First-principles data

Crystal & Symmetry & System & Functional & Result \\
\hline
monoclinic Tl$_{3}$Cu$_{3}$Ta$_{2}$S$_{8}$ & C2 & $\mathrm{W_{Ta}}$ & r2SCAN+rVV10 with HSE06 band edges & transition level ε(+1/0) measured from the VBM 1.69 eV; transition level ε(+1/0) measured down from the CBM 0.93 eV \\
monoclinic Ca$_{2}$Ag$_{2}$Au$_{3}$ & C2/m & - & r2SCAN & CIELAB lightness 86; redness (a*) -2; CIE b* 8; colour coordinate C* (CIELAB) 8 \\